DFT results

Formula  Space group  Theory  Remark  Net moment per formula unit [μB]
BaPbSn  P63mc  r²SCAN+rVV10  -  0.00
MnPd5Si  P4/mmm  DFT-r2SCAN  the magnetic order is undecided  4.24
BaFe2HfO6  P4/mmm  DFT-PBE  another spin order may be lower  5.44
Li2Y2Sn2Mo9O24  R3m  r²SCAN+rVV10  -  0.00
CaYGaSe4  Pnma  r²SCAN+rVV10  -  0.00
Cs2Fe3HfF12  C2/m  DFT-r2SCAN  another spin order may be lower  4.00
MnFe  Pmmn  DFT-r2SCAN  -  0.00
Bi2Br3Cl3  P3  HSE06+D3  -  0.00
Ti17Ir18Sn  P4/mmm  DFT-r2SCAN  -  0.00
Ta4GeAs3  P-6m2  DFT-r2SCAN  -  0.00
BaTiN2  Pbca  r²SCAN+rVV10  -  0.00
dicobalt carbide (Co2C)  Pnnm  DFT-r2SCAN  -  0.00
NaLiS  P4/nmm  vdW-DF3-opt2  -  0.00
LaSeI  P63/mmc  HSEsol  -  0.00
Y2NiS  Cmcm  DFT-r2SCAN  -  0.00
CeHCl2  P63/mmc  DFT (LDA)  other calculations of this phase find no net moment  1.00
Rb2TiF5  P4/mmm  DFT-r2SCAN  -  1.00
copper pyrovanadate (Cu2V2O7)  Fdd2  r²SCAN+U  -  0.00
Ni6SiS2  I-4m2  DFT-r2SCAN  -  0.00
Na2Cu3O4  C2/m  DFT-HSE06  -  0.00
Li4MnVP3O12  P1  PBEsol+U  another spin order may be lower  7.00
Mn2GaSi  P4/mmm  AM05  other calculations of this phase find no net moment  3.92
PtCoCuNi5  I212121  DFT-PBE  another spin order may be lower  5.18
GdHCl  R-3m  r²SCAN+rVV10  -  0.00
FeGa  Pm-3m  DFT (LDA)  -  0.62
Na3Ce2TiSe6  C2/m  r²SCAN+rVV10  -  3.0
Cs3LuGe3O9  Cmcm  DFT-r2SCAN  -  0.00
Mg3IrFeO6  R-3c  PBE+U  another spin order may be lower  5.00
CrZn7Ir  Imm2  MGGAC  another spin order may be lower  3.57
Fe2NBr3  C2/m  r²SCAN+U+rVV10  -  0.00
Co3Zn5  P4/mmm  DFT-r2SCAN  -  4.63
HfZrO2Se2  P21  DFT-r2SCAN  -  0.00